Compound & Symmetry & Theory & Remark & Highest Γ-point phonon frequency [cm⁻¹] \\
\hline
Ca2Zn3Si & R-3m & HSE06 hybrid DFT & without LO-TO splitting & 222 \\